First-principles data

Sc2ZrNiCu2AlGa2 in Amm2, #38 / DFT (PBEsol) / volume of the conventional unit cell: 283.3 Å³ / number of formula units Z: 2
HgGaTeI in P3m1, #156 / DFT-LDA / volume of the conventional unit cell (Z = 1): 121.1 Å³ / volume per atom: 30.27 Å³
Sr3Lu4O9 in R3 / r2SCAN+rVV10 / volume of the conventional unit cell (hexagonal axes): 728.2 Å³ / number of formula units Z: 3 / volume per atom: 15.17 Å³
MgZn3S3Se in P3m1, #156 / DFT (r2SCAN) / volume of the conventional unit cell: 168.9 Å³ / number of atoms in the cell: 8
Cd3S2Se in I-4m2, #119 / PET-MAD-S 1.6 (machine-learned potential) / volume of the conventional unit cell (12 atoms): 317.6 Å³
Mg4SnAs4 in P-43m, #215 / r2SCAN+rVV10 / volume of the conventional unit cell: 227.3 Å³ / number of formula units Z: 1 / volume per atom: 25.26 Å³
CsMg2Hg2As3 in Pmmm, #47 / DFT (r2SCAN) / volume of the conventional unit cell (8 atoms): 219.3 Å³ / volume per atom: 27.41 Å³
Ba2BiTaO6 in Fm-3m, #225 / DFT-LDA / volume of the conventional unit cell (40 atoms): 613.3 Å³ / volume per atom: 15.33 Å³
FeCoRuGe in F-43m / DFT (r2SCAN) / volume of the conventional unit cell (Z = 4): 200.3 Å³
SrPbF4 in P4/mmm, #123 / r2SCAN+rVV10 / volume of the conventional unit cell: 99.00 Å³ / number of atoms in the cell: 6
Zn2Ga2N2SO in Pm / DFT (PBEsol) / volume of the conventional unit cell (Z = 1): 106.4 Å³ / volume per atom: 13.31 Å³
molybdenum trichloride oxide (MoOCl3) in P21/c, #14 / r2SCAN+rVV10 / volume of the conventional unit cell: 455.2 Å³ / number of formula units Z: 4
sodium ferrate(V) (Na3FeO4) in I4/mmm, #139 / hybrid DFT (HSE06) (remark: not the ground state) / volume of the conventional unit cell: 212.5 Å³ / number of atoms in the cell: 16
Na2MnGeF6 in R3, #146 / r2SCAN+U / volume of the conventional unit cell (hexagonal axes, Z = 3): 408.3 Å³
Al4Se3S3 in Cm / optB88-vdW / volume of the conventional unit cell: 433.0 Å³ / number of atoms in the cell: 20
Ge3N4 in I-43d / DFT (r2SCAN) / volume of the conventional unit cell (28 atoms): 315.3 Å³ / volume per atom: 11.26 Å³
Ga2GeTe4 in P21 / r2SCAN+rVV10 / volume of the conventional unit cell: 1273 Å³ / number of atoms in the cell: 42
Mg8Ga4TiO16 in P-1 / DFT (r2SCAN) / volume of the conventional unit cell: 292.3 Å³ / number of formula units Z: 1 / volume per atom: 10.08 Å³
TiGeO4 in I-4, #82 / DFT (PBEsol) / volume of the conventional unit cell (Z = 2): 247.9 Å³
LuScTi2O7 in C2, #5 / DFT (PBEsol) / volume of the conventional unit cell: 297.5 Å³ / number of formula units Z: 2
Mn3Ti(PO4)4 in Pm / r2SCAN+U / volume of the conventional unit cell (24 atoms): 284.2 Å³
K2VBr3F in Immm, #71 / PET-OMat-S (machine-learned potential) (remark: not the ground state) / volume of the conventional unit cell (Z = 2): 394.7 Å³
Na3Nd2ErTe6 in C2/m / r2SCAN+rVV10 / volume of the conventional unit cell: 769.4 Å³ / number of atoms in the cell: 24 / volume per atom: 32.06 Å³
GaAl2P3 in Immm, #71 / hybrid DFT (HSE06) / volume of the conventional unit cell (12 atoms): 194.9 Å³ / volume per atom: 16.24 Å³